r2SCAN run on Nd2Ni2In in P4/mbm finished: principal component of the electric field gradient at the nickel site = 5.92 ×10²¹ V/m², Ni-site field-gradient asymmetry parameter = 0.06, magnitude of the Ni quadrupole coupling constant = 23.2 MHz, highest-frequency Ni NQR line = 11.6 MHz, principal component of the electric field gradient at the indium site = 6.78 ×10²¹ V/m², In-site field-gradient asymmetry parameter = 0.00
r2SCAN+U run on Li3Mg2MoO6 in C2/m finished: principal component of the electric field gradient at the magnesium site = -0.41 ×10²¹ V/m², Mg-site field-gradient asymmetry parameter = 0.95, magnitude of the Mg quadrupole coupling constant = 1.99 MHz, highest-frequency Mg NQR line = 0.530 MHz, principal component of the electric field gradient at the molybdenum site = 6.09 ×10²¹ V/m², Mo-site field-gradient asymmetry parameter = 0.24
r2SCAN+rVV10 run on AuSbBr4 in C2/c finished: principal component of the electric field gradient at the antimony site = 2.65 ×10²¹ V/m², Sb-site field-gradient asymmetry parameter = 0.11, magnitude of the Sb quadrupole coupling constant = 34.8 MHz, highest-frequency Sb NQR line = 10.4 MHz
r2SCAN run on Ba3Y2MoO9 in Immm finished: principal component of the electric field gradient at the molybdenum site = 2.39 ×10²¹ V/m², Mo-site field-gradient asymmetry parameter = 0.66, magnitude of the Mo quadrupole coupling constant = 1.27 MHz, highest-frequency Mo NQR line = 0.357 MHz
r2SCAN+U run on Ag4FeF8 in C2/m finished: principal component of the electric field gradient at the iron site = 3.55 ×10²¹ V/m², Fe-site field-gradient asymmetry parameter = 0.11
r2SCAN+U run on FrCo(SO4)2 in P-1 finished: principal component of the electric field gradient at the sulfur site = -2.71 ×10²¹ V/m², S-site field-gradient asymmetry parameter = 0.74, magnitude of the S quadrupole coupling constant = 4.54 MHz, highest-frequency S NQR line = 2.47 MHz
r2SCAN run on Zr2WIn in P4/mmm finished: principal component of the electric field gradient at the indium site = -2.89 ×10²¹ V/m², In-site field-gradient asymmetry parameter = 0.00, magnitude of the In quadrupole coupling constant = 53.9 MHz, highest-frequency In NQR line = 8.99 MHz
r2SCAN+rVV10 run on ScHCl2 in P63/mmc finished: principal component of the electric field gradient at the scandium site = 2.19 ×10²¹ V/m², Sc-site field-gradient asymmetry parameter = 0.00, magnitude of the Sc quadrupole coupling constant = 11.7 MHz, highest-frequency Sc NQR line = 2.50 MHz, principal component of the electric field gradient at the hydrogen site = -0.62 ×10²¹ V/m², H-site field-gradient asymmetry parameter = 0.00
r2SCAN run on Hf3Zr3Sn2 in Pmmm finished: principal component of the electric field gradient at the tin site = -1.17 ×10²¹ V/m², Sn-site field-gradient asymmetry parameter = 0.93
r2SCAN run on Zn12Bi in I4/mmm finished: principal component of the electric field gradient at the bismuth site = -6.64 ×10²¹ V/m², Bi-site field-gradient asymmetry parameter = 0.00, magnitude of the Bi quadrupole coupling constant = 67.7 MHz, highest-frequency Bi NQR line = 11.3 MHz
r2SCAN run on CaIr2GeSi in I4mm finished: principal component of the electric field gradient at the calcium site = -2.25 ×10²¹ V/m², Ca-site field-gradient asymmetry parameter = 0.00, magnitude of the Ca quadrupole coupling constant = 2.22 MHz, highest-frequency Ca NQR line = 0.475 MHz, principal component of the electric field gradient at the germanium site = 0.92 ×10²¹ V/m², Ge-site field-gradient asymmetry parameter = 0.00
r2SCAN+rVV10 run on TlBi2CuS4 in Cmcm finished: principal component of the electric field gradient at the copper site = -4.25 ×10²¹ V/m², Cu-site field-gradient asymmetry parameter = 0.91, magnitude of the Cu quadrupole coupling constant = 22.6 MHz, highest-frequency Cu NQR line = 12.7 MHz
r2SCAN+U run on FrCoPO4 in Pna21 finished: principal component of the electric field gradient at the phosphorus site = 0.39 ×10²¹ V/m², P-site field-gradient asymmetry parameter = 0.35
r2SCAN+rVV10 run on Y2AcIn3Te6 in C2/m finished: principal component of the electric field gradient at the yttrium site = -0.77 ×10²¹ V/m², Y-site field-gradient asymmetry parameter = 0.85, principal component of the electric field gradient at the actinium site = 4.30 ×10²¹ V/m², Ac-site field-gradient asymmetry parameter = 0.87
r2SCAN run on LaYNi2Ga2 in P-3m1 finished: principal component of the electric field gradient at the nickel site = 6.35 ×10²¹ V/m², Ni-site field-gradient asymmetry parameter = 0.00, magnitude of the Ni quadrupole coupling constant = 24.9 MHz, highest-frequency Ni NQR line = 12.4 MHz, principal component of the electric field gradient at the gallium site = 12.9 ×10²¹ V/m², Ga-site field-gradient asymmetry parameter = 0.00
r2SCAN+rVV10 run on Na2LaScTe4 in P2/m finished: principal component of the electric field gradient at the lanthanum site = -1.99 ×10²¹ V/m², La-site field-gradient asymmetry parameter = 0.89, magnitude of the La quadrupole coupling constant = 9.91 MHz, highest-frequency La NQR line = 1.94 MHz, principal component of the electric field gradient at the scandium site = -0.47 ×10²¹ V/m², Sc-site field-gradient asymmetry parameter = 0.90
r2SCAN+rVV10 run on NiRh3Se8 in C2/m finished: principal component of the electric field gradient at the nickel site = 1.52 ×10²¹ V/m², Ni-site field-gradient asymmetry parameter = 0.13, magnitude of the Ni quadrupole coupling constant = 5.96 MHz, highest-frequency Ni NQR line = 2.99 MHz
r2SCAN run on Rh3Ir2Zn in P4/mmm finished: principal component of the electric field gradient at the zinc site = -2.68 ×10²¹ V/m², Zn-site field-gradient asymmetry parameter = 0.00, magnitude of the Zn quadrupole coupling constant = 7.90 MHz, highest-frequency Zn NQR line = 2.37 MHz
r2SCAN+U run on Na3NpCl6 in R-3 finished: principal component of the electric field gradient at the chlorine site = 3.57 ×10²¹ V/m², Cl-site field-gradient asymmetry parameter = 0.20, magnitude of the Cl quadrupole coupling constant = 7.06 MHz, highest-frequency Cl NQR line = 3.55 MHz
r2SCAN+rVV10 run on CaY5Sb6 in C2/m finished: principal component of the electric field gradient at the calcium site = 0.02 ×10²¹ V/m²
r2SCAN run on La2Co4GaAl in P-3m1 finished: principal component of the electric field gradient at the lanthanum site = -12.1 ×10²¹ V/m², La-site field-gradient asymmetry parameter = 0.00, magnitude of the La quadrupole coupling constant = 60.1 MHz, highest-frequency La NQR line = 12.9 MHz, principal component of the electric field gradient at the gallium site = 12.3 ×10²¹ V/m², Ga-site field-gradient asymmetry parameter = 0.00
r2SCAN run on MnFeGe in P-3m1 finished: principal component of the electric field gradient at the iron site = 6.32 ×10²¹ V/m², Fe-site field-gradient asymmetry parameter = 0.00, principal component of the electric field gradient at the germanium site = 6.36 ×10²¹ V/m², Ge-site field-gradient asymmetry parameter = 0.00, magnitude of the Ge quadrupole coupling constant = 30.1 MHz, highest-frequency Ge NQR line = 5.02 MHz
r2SCAN+rVV10 run on ZnInAsTe in R3m finished: principal component of the electric field gradient at the zinc site = -3.15 ×10²¹ V/m², Zn-site field-gradient asymmetry parameter = 0.00, magnitude of the Zn quadrupole coupling constant = 9.28 MHz, highest-frequency Zn NQR line = 2.78 MHz, principal component of the electric field gradient at the indium site = 9.05 ×10²¹ V/m², In-site field-gradient asymmetry parameter = 0.00
r2SCAN run on ScHfAl in I4mm finished: principal component of the electric field gradient at the scandium site = -0.44 ×10²¹ V/m², Sc-site field-gradient asymmetry parameter = 0.00, magnitude of the Sc quadrupole coupling constant = 2.36 MHz, highest-frequency Sc NQR line = 0.506 MHz, principal component of the electric field gradient at the hafnium site = 8.79 ×10²¹ V/m², Hf-site field-gradient asymmetry parameter = 0.00